r2SCAN+rVV10 gives AgCuBr2 (P4/nmm) a unit cell volume (Z = 2) of 188.9 Å³ and a volume per atom of 23.61 Å³.
HISS predicts that Sr2ZnCd3Al2Si2 (C2) has a unit cell volume of 446.7 Å³ and a number of formula units Z of 2.
DFT-PBEsol gives La8Al2Sb2Se3S (C2/m) a unit cell volume of 944.8 Å³ and a number of atoms in the cell of 32.
DFT-PBEsol predicts that Ti3Mo2Co (P4/mmm) has a unit cell volume (6 atoms) of 86.63 Å³ and a volume per atom of 14.44 Å³.
DFT-r2SCAN predicts that silver tantalate (AgTaO3) (R-3c) has a unit cell volume (hexagonal axes, 30 atoms) of 363.4 Å³.
DFT-PBE predicts that GeSn2SiO8 (Pmmm) has a unit cell volume of 128.3 Å³ and a number of atoms in the cell of 12.
DFT-r2SCAN gives K3Fe2Co10As36 (P1) a unit cell volume of 854.2 Å³ and a number of atoms in the cell of 51.
OFR2 gives cubic Laves phase TmPt2 a unit cell volume of 430.3 Å³ and a number of formula units Z of 8.
SevenNet-l3i5 (machine-learned potential) gives MgO (Fm-3m) a unit cell volume of 77.02 Å³ and a number of formula units Z of 4.
DFT-PBEsol gives Ba3ZrTi2O9 (Pmm2) a unit cell volume (15 atoms) of 201.2 Å³.
PET-MAD-S 1.6 (machine-learned potential) predicts that GaAl3BAs5 (R3m) has a unit cell volume (hexagonal axes) of 632.2 Å³ and a number of formula units Z of 3.
DFT-r2SCAN predicts that PtAu14In (Amm2) has a unit cell volume (Z = 2) of 561.9 Å³.
PET-OMAD-S (machine-learned potential) gives AlAsS2 (P2/c) a unit cell volume (8 atoms) of 153.0 Å³.
DFT-PBEsol gives La2MnCoSi2 (P-4m2) a unit cell volume of 115.6 Å³ and a number of atoms in the cell of 6.
DFT-r2SCAN gives Ca4Cu8SnGeAs6 (I-42m) a unit cell volume (40 atoms) of 715.8 Å³.
DFT-PBEsol predicts that AgIF6 (Fm-3m) has a unit cell volume (Z = 4) of 675.5 Å³ and a volume per atom of 21.11 Å³.